Simulation summary

## Ga2Se2Te (I41md), As substituting for Se, 1 in 12
PBEsol results
energy of substitution: 1.53 eV

## As4 Ca2 Sc1 Zr1 (P2/m, No. 10)
r2SCAN results
modulus of rigidity: 39.2 GPa
Young's modulus E: 99.4 GPa
Poisson's ratio σ: 0.27
density: 4.61 g cm⁻³
bulk modulus: 71.7 GPa
universal anisotropy: 1.2

## C4H12F4O2Te2Sn2 (P-1)
vdW-DF3-opt1 results
harmonic average of the effective mass of holes over crystal directions: 3.515 m0

## HfIrPdIn (F-43m)
r2SCAN results
wavelength of the dip in R(λ): 610 nm
reflectance at the dip: 35 %

## B2 Co1 Cr2 (P4/mbm, No. 127)
r2SCAN results
ρλ along the worst axis: 19.2 ×10⁻¹⁶ Ω m²
current spin polarization: -11 %

## spinel mercury indium sulfide
HSE06 results
theoretical E<sub>gap</sub>: 1.42 eV
experimental value: band gap 2.0 eV (spinel, 300 K, direct, optical)

## K4P2O7 (P63/mmc)
r2SCAN results
remark: has imaginary modes; without LO-TO splitting
highest optical phonon frequency at Γ: 1116 cm-1

## Ti<sub>2</sub>CdC MAX phase
r2SCAN results
wavelength of the dip in R(λ): 560 nm
reflectance at the dip: 40 %

## Np1 O5 P1 (Pnma, No. 62)
r2SCAN results
P–O nearest-neighbor distance: 1.53 angstrom
Np–O nearest-neighbor distance: 2.04 angstrom

## Ca2 Ga6 Pd1 (P-3m1, No. 164)
r2SCAN results
C<sub>11</sub>: 102 GPa
C<sub>12</sub>: 42.5 GPa
C<sub>13</sub>: 61.5 GPa
C<sub>33</sub>: 98.9 GPa
C<sub>44</sub>: 30.6 GPa
C<sub>14</sub>: -0.6 GPa

## Ba1 Cu1 La1 S1 Te2 (Cmcm, No. 63)
r2SCAN+rVV10 results
electron DOS mass m<sub>de</sub>: 0.54 m0
effective DOS N<sub>c</sub> (T = 300 K): 9.9e+18 cm⁻³
energy of the next conduction band above the lowest one: 0.49 eV
hole mass: 0.75 m0
hole DOS effective mass: 1.0 m0
N<sub>V</sub> (300 K): 2.6e+19 cm⁻³

## ordered Hf<sub>0.75</sub>Zr<sub>0.125</sub>Ti<sub>0.125</sub> (Amm2, No. 38)
r2SCAN results
enthalpy of formation: 0.02 eV atom⁻¹

## Ni7 Sc1 (Fm-3m, No. 225)
r2SCAN results
unscreened plasma frequency: 4.47 eV
rms electron group velocity at E<sub>F</sub>: 2.81 ×10⁵ m/s
resistivity–mean free path product (ρλ): 8.03 ×10⁻¹⁶ Ω m²
current spin polarization: 15 %

## Al3 Ni1 Rh2 (P4/mmm, No. 123)
r2SCAN results
absorptive part of the interband relative permittivity at 0.5 eV: 31
absorptive part of the interband relative permittivity at 0.75 eV: 39
absorptive part of the interband relative permittivity at 1 eV: 33
absorptive part of the interband relative permittivity at 1.25 eV: 24
absorptive part of the interband relative permittivity at 1.5 eV: 17
absorptive part of the interband relative permittivity at 2 eV: 12

## CsAuSe3 (C2/c), +2.4% shear strain between [001] and [010]
PBEsol results
remark: doubtful
direction-averaged optical dielectric constant: 8.642
directionally averaged long-wavelength refractive index: 2.940

## Au4 Ba8 Pt1 (R-3m, No. 166)
r2SCAN results
mean Bader charge on barium atoms: 0.95 e
mean Bader charge on platinum atoms: -1.78 e
mean Bader charge on gold atoms: -1.45 e